Formula, Symmetry, Functional, Remark, Result
aluminium titanate (Al2TiO5), #36, rigid-ion Morse (force field), -, conventional cell volume 324.3 Å³; number of formula units Z 4
NbCuNi6, Cmmm, HSE12, -, conventional cell volume (Z = 2) 181.5 Å³; volume per atom 11.34 Å³
ReO3-type aluminium fluoride, -, r2SCAN meta-GGA, -, conventional cell volume 46.36 Å³; number of formula units Z 1
Cu-Sn compound Cu3Sn, #187, DFT-LDA, -, conventional cell volume 57.90 Å³; number of atoms in the cell 4
ordered SnS1.5Se0.5, #44, GGA-PBEsol, -, conventional cell volume (24 atoms) 572.8 Å³
magnesium zirconium platinum germanide (Mg2ZrPt4Ge), #123, r2SCAN meta-GGA, -, conventional cell volume (Z = 1) 130.1 Å³
2H-WSe2, P63/mmc, r²SCAN+D3(BJ), -, conventional cell volume (Z = 2) 123.2 Å³
tausonite (STO), -, PBE+U, -, conventional cell volume 61.27 Å³; number of formula units Z 1; volume per atom 12.25 Å³
Nb-V-W compound Nb5VW4, #123, r2SCAN meta-GGA, -, conventional cell volume 167.3 Å³; number of formula units Z 1
BaMg2, P63/mmc, r2SCAN meta-GGA, -, conventional cell volume 407.3 Å³; number of atoms in the cell 12
Lu-Al compound LuAl3, #194, MACE-MPA-0 (machine-learned potential), -, conventional cell volume 149.5 Å³; number of atoms in the cell 8
CdPb4S2Se3, #44, HSE06 hybrid DFT, -, conventional cell volume (Z = 2) 722.0 Å³
Al2B2N3As, #156, rev-vdW-DF2, -, conventional cell volume 102.5 Å³; number of formula units Z 1; volume per atom 12.82 Å³
scandium indium nitride (Sc5In2N7), #166, GGA-PBE, -, "conventional cell volume (hexagonal axes, Z = 3) 502.2 Å³"
silver bromide (AgBr4), #12, rev-vdW-DF2, -, conventional cell volume (Z = 4) 678.4 Å³
Ti-Co-Ni-Al compound Ti4CoNiAl5, #6, EAM (force field), doubtful: it relaxed to a cell whose proportions differ from the given one's by over 8%, conventional cell volume 182.4 Å³; number of formula units Z 1; volume per atom 16.58 Å³
Sr2Ca2As2O, #35, PET-OMAD-S (machine-learned potential), -, conventional cell volume (Z = 4) 684.1 Å³
hexagonal close-packed nickel, -, r2SCAN meta-GGA, -, conventional cell volume (2 atoms) 21.12 Å³; volume per atom 10.56 Å³
Ca-Pt compound CaPt5, #191, DFT-LDA, -, conventional cell volume 104.4 Å³; number of atoms in the cell 6
Ba3SrCa4Bi4S2, #38, HSE06 hybrid DFT, -, conventional cell volume 1006 Å³; number of formula units Z 2
ordered GeS0.25Se0.25Te0.5, #12, MACE-MPA-0 (machine-learned potential), -, conventional cell volume 385.7 Å³; number of atoms in the cell 16; volume per atom 24.11 Å³
Zr-Fe-Co-In compound ZrFeCoIn, #216, r2SCAN meta-GGA, -, conventional cell volume (16 atoms) 240.3 Å³
Zn2STe, P3m1, PET-OMat-S (machine-learned potential), -, conventional cell volume 99.25 Å³; number of formula units Z 1
Ge3C, #12, GGA-PBE, -, conventional cell volume 278.8 Å³; number of atoms in the cell 16